Simulation summary

According to r2SCAN+rVV10, HgCd3Te4 (P-43m, No. 215) has a mass density of 6.28 g/cc, a formation energy ΔEcp relative to the most competing phases of 4 meV atom⁻¹ and a crystal binding energy relative to isolated atoms of 2.27 eV atom⁻¹.
At the r2SCAN+rVV10 level, VHf2SeS5 (Cm, No. 8) shows a mass density of 5.559 g/cc, a mean distance to the closest neighbouring atom of 2.447 Å, a lattice parameter a of 6.150 Å, a unit-cell parameter b of 10.67 Å, a c-axis length of 5.893 Å and a cell angle beta (conventional cell) of 91.00 degrees.
At the a learned potential level, amorphous Si57Sc29Y8Al6 oxide shows a ρ of 2.907 g/cc, a number density of 73.495 atoms/nm³ and an average cation coordination number of 4.681.
At the r2SCAN+rVV10 level, HfSrOxNy glass (Hf:Sr = 62:38, O:N = 80:20) (remark: a learned potential made the glass) shows a ρ of 7.48 g/cc.